Within hybrid DFT (HSE06), a F dopant on a N site (F_{N}) in melt-quenched amorphous Hf2Si2N2O5 (remark: this method failed its lab check in oxides; a learned potential made the glass) is found to have a σ[ε(+2/+1)] over sites, level referenced to the VBM of 0.38 eV, a σ[ε(+1/0)] over sites, level referenced to the VBM of 0.88 eV, a σ[ε(0/-1)] over sites, level referenced to the VBM of 0.25 eV, a σ[ε(+2/0)] over sites, level referenced to the VBM of 0.59 eV and a σ[ε(+1/-1)] over sites, level referenced to the VBM of 0.46 eV. Within hybrid DFT (HSE06), a Mo dopant on a Si site (Mo_{Si}) in melt-quenched amorphous Si2N2O (remark: this method failed its lab check in oxides; a learned potential made the glass) is found to have a σ[ε(+2/+1)] over sites, level referenced to the VBM of 0.34 eV, a σ[ε(+1/0)] over sites, level referenced to the VBM of 0.48 eV and a σ[ε(0/-1)] over sites, level referenced to the VBM of 0.39 eV. Within hybrid DFT (HSE06), an Ag interstitial defect (Ag_{i}) in melt-quenched amorphous Nb2O5 (remark: this method failed its lab check; a learned potential made the glass) is found to have a σ[ε(+3/+2)] over sites, level referenced to the VBM of 0.59 eV, a σ[ε(+2/+1)] over sites, level referenced to the VBM of 0.41 eV and a σ[ε(+3/+1)] over sites, level referenced to the VBM of 0.17 eV.